CPbSc₃ (No. 221) by r2SCAN -> volume of the unit cell 93.95 Å³, number of atoms in the cell 5
AgRuW₂ (No. 123) by SCAN -> volume of the unit cell 60.14 Å³, number of formula units Z 1, volume per atom 15.04 Å³
ordered Ga₀.₅In₀.₅N (No. 12) by PBEsol -> volume of the unit cell 271.0 Å³, number of atoms in the cell 24
orthorhombic strontium digermanide by r²SCAN+rVV10 -> volume of the unit cell 637.7 Å³, number of atoms in the cell 24
Ag₃RbSeTe (No. 156) by PBEsol -> volume of the unit cell (6 atoms) 192.6 Å³
NaSeO4 (P-1) by MACE-MPA-0+D3(BJ) (machine-learned potential) -> volume of the unit cell (12 atoms) 172.9 Å³
CGe₅ (No. 44) by r2SCAN -> volume of the unit cell (Z = 2) 224.3 Å³
TlBiNiMnO6 (Pc) by r²SCAN+U -> volume of the unit cell 226.0 Å³, number of formula units Z 2, volume per atom 11.30 Å³
Pt₂SnTaTe₈ (No. 10) by vdW-DF-C09 -> volume of the unit cell (12 atoms) 331.7 Å³, volume per atom 27.65 Å³
yttrium sulfide fluoride (YSF) (No. 186) by r2SCAN -> volume of the unit cell 234.1 Å³, number of formula units Z 4
B₂Ca₅Ni₉Sn₂ (No. 187) by r2SCAN -> volume of the unit cell 276.7 Å³, number of formula units Z 1
Cl₅Rb₂Ti (No. 123) by MACE-MPA-0 (machine-learned potential) -> volume of the unit cell (Z = 1) 256.3 Å³, volume per atom 32.04 Å³
Ba₂MgS₃SrTe₂ (No. 11) by r²SCAN+rVV10 -> volume of the unit cell 516.2 Å³, number of atoms in the cell 18
I₄SW (No. 79) by r²SCAN+rVV10 -> volume of the unit cell (12 atoms) 438.0 Å³, volume per atom 36.50 Å³
S₄W (No. 5) by r²SCAN+D4 -> volume of the unit cell 628.8 Å³, number of atoms in the cell 30, volume per atom 20.96 Å³
Bi4Cu8O4S7 (P2/m) by r²SCAN+rVV10 -> volume of the unit cell (23 atoms) 367.8 Å³
anatase-type SnO2 (I41/amd) by PBE -> volume of the unit cell (Z = 4) 170.2 Å³, volume per atom 14.19 Å³
Mg3CaO4 (Pmmm) by r2SCAN -> volume of the unit cell (Z = 1) 84.06 Å³
Sn4S2SeTe (Pmmm) by PBEsol -> volume of the unit cell 210.6 Å³, number of formula units Z 1
HfIrO₆Sr₂ (No. 225) by r2SCAN -> volume of the unit cell (Z = 4) 521.2 Å³
ordered Sr₀.₅Ca₀.₅AuAl (No. 164) by HSE06 -> volume of the unit cell (6 atoms) 143.5 Å³
F₂NPa (No. 63) by r²SCAN+rVV10 -> volume of the unit cell (Z = 4) 251.2 Å³
AlCuMgPt (No. 216) by rVV10 -> volume of the unit cell 238.7 Å³, number of formula units Z 4, volume per atom 14.92 Å³
Br₂FrK (No. 166) by PET-MAD-S 1.6 (machine-learned potential) -> volume of the unit cell (hexagonal axes, 12 atoms) 525.4 Å³
C₂HfNb (No. 129) by PBEsol -> volume of the unit cell 92.72 Å³, number of formula units Z 2, volume per atom 11.59 Å³
Co₄Fe (No. 87) by EAM (force field) -> volume of the unit cell (10 atoms) 111.9 Å³
BaMgO₂ (No. 62) by PBEsol -> volume of the unit cell 247.0 Å³, number of formula units Z 4, volume per atom 15.44 Å³
2H-tin(IV) sulfide (No. 164) by r²SCAN+rVV10 -> volume of the unit cell (Z = 1) 69.24 Å³
Ca₃S₇SeZn₅ (No. 156) by r2SCAN -> volume of the unit cell (Z = 1) 380.5 Å³, volume per atom 23.78 Å³
Ra2ZnN2 (I4/mmm) by r2SCAN -> volume of the unit cell 244.2 Å³, number of formula units Z 2, volume per atom 24.42 Å³
F₇InMnSr (No. 15) by PBE+U -> volume of the unit cell (40 atoms) 575.2 Å³
Au₃Cu₃Sn₂ (No. 38) by PBE (remark: doubtful: it relaxed to a cell whose proportions differ from the given one's by over 8%) -> volume of the unit cell 281.4 Å³, number of atoms in the cell 16, volume per atom 17.59 Å³